DFT results

r2SCAN+U gives ZnCo(PO4)(OH) (P-1) a constant-volume heat capacity at 50 K of 23.4 J/(mol K), a constant-volume heat capacity at 100 K of 61.2 J/(mol K), a constant-volume heat capacity at 200 K of 113.4 J/(mol K), a constant-volume heat capacity at 298 K of 144.9 J/(mol K), a constant-volume heat capacity at 600 K of 189.0 J/(mol K) and a constant-volume heat capacity at 1000 K of 206.1 J/(mol K).
DFT-r2SCAN predicts that LaPdGe3 (I4mm) has a distance to the convex hull of 2 meV atom⁻¹, an atomisation energy per atom of 4.64 eV atom⁻¹, a DOS at E_F of 0.23 per eV per atom, an unrenormalised electronic heat capacity coefficient of 2.75 mJ/(mol K²) and a theoretical density of 7.58 g/cm³.
r2SCAN+U predicts that Mn4O7F (P21) has a distance to the convex hull of 51 meV atom⁻¹, a DOS at E_F of 0.08 per eV per atom, an unrenormalised electronic heat capacity coefficient of 2.2 mJ/(mol K²) and a theoretical density of 5.06 g/cm³.
DFT-r2SCAN predicts that Sr2MgAg2 (P4/mbm) has a distance to the convex hull of 30 meV atom⁻¹, an atomisation energy per atom of 2.43 eV atom⁻¹, a DOS at E_F of 0.63 per eV per atom, an unrenormalised electronic heat capacity coefficient of 7.40 mJ/(mol K²) and a theoretical density of 4.63 g/cm³.